Simulation summary

A (100) slab of ZnO [Pbca] (film thickness 8.2 Å) was studied in MACE-MPA-0 (machine-learned potential), where its surface energy per unit area equals 0.54 J m-2. Mg3Sb2 [P-3m1] (at 300 K) was studied in r2SCAN+rVV10, where its 100 × F_cubic/F_harmonic at classical thermal displacements equals 23, its four-phonon share of heat-carrying phonon scattering in per cent equals 13 and its coherence contribution to lattice thermal conductivity in percent equals 9. Within r2SCAN + SOC, electrons in BaLaMgSbO6 [F-43m] (remark: The electrons are so heavy that they may hop rather than move in bands, which the calculation assumes) is found to have a Seebeck coefficient at 900 K and a carrier concentration of 1e+18 cm⁻³ of -958 μV/K, a Seebeck coefficient at 900 K and a carrier concentration of 1e+19 cm⁻³ of -760 μV/K, a Seebeck coefficient at 900 K and a carrier concentration of 1e+20 cm⁻³ of -562 μV/K and a Seebeck coefficient at 900 K and a carrier concentration of 1e+21 cm⁻³ of -363 μV/K. SrAuBi [P6_3mc] was studied in r2SCAN+rVV10, where its B/G ratio equals 1.81, its speed of longitudinal sound waves equals 2.93 km s⁻¹, its transverse wave speed c_T equals 1.66 km s⁻¹, its v_m equals 1.84 km s⁻¹, its θ_Debye equals 178 K and its minimal lattice thermal conductivity (k_min) equals 0.37 W/mK. Within r2SCAN, Sr2YAu4Ga3 [P-4m2] is found to have an ε_2^inter(3 eV) of 6.7 and an ε_2^inter(5 eV) of 5.1. Cs2SrCdSb2 [Pmc2_1] was studied in r2SCAN+rVV10, where its electron effective mass along a equals 0.15 m_e, its conduction-band effective mass along c equals 0.46 m_e and its electron effective mass along b equals 0.67 m_e. Hf2RuSi2 [Immm] was studied in r2SCAN, where its volume-normalised absorption cross-section of a small spherical particle in water over 400–700 nm equals 17 μm²/μm³ and its volume-normalised absorption cross-section of a small spherical particle in water over 700–1350 nm equals 4.3 μm²/μm³. TlBaScF6 [P312] was studied in r2SCAN, where its ab-plane hole mass equals 9.0 m_e and its effective hole mass along the crystallographic c axis equals 9.4 m_e. Within r2SCAN, cubic perovskite NaMgF3 is found to have a formation energy relative to the convex hull of 50 meV atom⁻¹, an E_coh of 4.55 eV atom⁻¹ and a mass density of 2.95 g cm⁻³. When NaMgF3 (neighborite, perovskite type, Pcmn, Pnma) is measured, the density is 3.058 g/cm³ (X-ray density). NdTeCl [P4/nmm] was studied in r2SCAN+rVV10, where its energy offset between the first and second valence bands equals 0.00 eV. The 121Sb Mössbauer spectrum of CuSbS2 [Cc] was studied in r2SCAN, where its site-averaged isomer shift δ_IS (rel. to InSb) equals -4.46 mm/s. Ca2Al2SiO7 [P2_1] was studied in r2SCAN, where its 1D u_rms(Ca) at 298 K equals 0.097 Å, its 1D u_rms(Al) at 298 K equals 0.071 Å, its 1D u_rms(Si) at 298 K equals 0.068 Å and its 1D u_rms(O) at 298 K equals 0.094 Å. Within vdW-DF-cx, Sr2MnZnO2SeS [P3m1] (remark: doubtful: it includes the strain energy of another functional's geometry) is found to have an E_f of -1.93 eV atom⁻¹. Within r2SCAN, HfPd6Au [P4/mmm] is found to have a Hf 5d PDOS at E_F (states/eV/Hf atom) of 0.26, a Pd 4d PDOS at E_F (states/eV/Pd atom) of 0.57 and an Au 5d PDOS at E_F (states/eV/Au atom) of 0.17. Within r2SCAN+rVV10 shifted to the HSE06 gap, La2S3 [Pnma] is found to have a long-wavelength refractive index of 2.60, an optical dielectric constant of 6.76, a refractive index n (λ = 589 nm) of 2.83, a long-wavelength birefringence of 0.036, a birefringence at 589 nm of 0.099 and an absorption threshold for vertical transitions at α = 1 μm⁻¹ of 2.49 eV. In experiments on La2S3 (phase not stated), the refractive index is 2.85 (at 589 nm, only one index listed). In experiments on La2S3 (γ, Th3P4-defect structure, I-43d), the electronic permittivity is 7. Within HSE06, the Na(i) defect in melt-quenched amorphous Si4N2O5 (remark: this method failed its lab check in oxides; a learned potential made the glass; HSE06 spreads holes too much in silica; the carrier often lies away from the defect) is found to have a standard deviation of the thermodynamic transition level ε(+1/0) with respect to the VBM, over sites of 0.92 eV. Cs5U2S4AtCl8 [Immm] was studied in r2SCAN+rVV10, where its volume equals 34.0 Å3/atom. Within rVV10, Th3S3H3IBr2 [Cm] (remark: doubtful) is found to have an average electron effective mass of 1.57 m_e. KBa2MnCl8 [P-1] was studied in r2SCAN+U+rVV10, where its E_f equals -2.23 eV atom⁻¹. Within r2SCAN+rVV10, amorphous Ge30Sb21Se26S23 (remark: a learned potential made the glass; this method failed its lab check; its conductivities tend to be low) is found to have a thermal conductivity at 600 K from Allen-Feldman theory of 0.180 W/mK. Within HISS, TaPd2Au [I4/mmm] (lattice fixed to that of TaPd2Cu) is found to have an electronic density of states near the Fermi level (within about 0.2 eV) of 0.452 states/eV per atom, an avg. Fermi velocity v_F of 4.315 10⁵ m/s, a polycrystalline shear modulus in the Voigt-Reuss-Hill approximation of 109.8 GPa, a Young's modulus (Voigt–Reuss–Hill average) of 297.1 GPa, a stiffness matrix element C11 of 408.7 GPa and a stiffness matrix element C12 of 305.4 GPa. Within r2SCAN, Cu3SnSe3S [Cm] is found to have a dip position in the reflection spectrum of 390 nm and a dip reflectivity R_dip of 19 %. Within r2SCAN+rVV10, La4SiPBr2 [P2/m] is found to have a volume of 29.3 Å3/atom. Within r2SCAN+rVV10, SrRh3Ge2 [P6/mmm] is found to have a shear modulus μ of 82 GPa and a modulus of elasticity of 208 GPa. Ba3ZnSi2 [P2_1/c] was studied in r2SCAN, where its m_e* (DOS) equals 4.6 m_e, its electron effective density of states (Nc) at 300 K equals 2.5e+20 cm^-3, its energy separation between the two lowest conduction bands equals 0.00 eV, its hole effective mass equals 1.6 m_e, its hole DOS mass m_dh equals 1.9 m_e and its valence-band effective DOS at 300 K equals 6.3e+19 cm^-3. Within HSE06, C24H28O11S2 [C2] is found to have a calculated band gap of 5.13 eV. Within HSE06 + SOC, electrons in MgZn2N2 [P-3m1] is found to have a Seebeck coefficient at 600 K and a carrier concentration of 1e+18 cm⁻³ of -342 μV/K, a Seebeck coefficient at 600 K and a carrier concentration of 1e+19 cm⁻³ of -161 μV/K and a Seebeck coefficient at 600 K and a carrier concentration of 1e+20 cm⁻³ of -51 μV/K. ScZrNiRu [Pmmm] was studied in r2SCAN, where its Zr NQCC (absolute value) equals 16.0 MHz, its maximum zirconium nuclear quadrupole resonance (NQR) frequency equals 4.78 MHz, its EFG tensor eigenvalue V_zz for Ni equals 0.48 ×10²¹ V/m², its asymmetry parameter of the electric field gradient at Ni equals 0.86, its Ni NQCC (absolute value) equals 1.89 MHz and its maximum nickel nuclear quadrupole resonance (NQR) frequency equals 1.05 MHz. Within r2SCAN shifted to the HSE06 gap, CaPtF6 [P-31c] is found to have a long-wavelength refractive index of 1.59, an optical dielectric constant of 2.51, a refractive index n (λ = 589 nm) of 1.60, a long-wavelength birefringence of 0.019, a birefringence at 589 nm of 0.020 and a constringence of 51. AuGe2BO6 [C2] was studied in r2SCAN, where its volume equals 13.2 Å3/atom. Within LDA, tetragonal YNbO4 [I41/a] (remark: doubtful: it includes the strain energy of another functional's geometry) is found to have an E_f of -3.59 eV atom⁻¹. Ca2Ni3O8 [C2/m] was studied in r2SCAN, averaged at 300 K, over all directions, where its direction-averaged hole mass equals 6.84 m_e.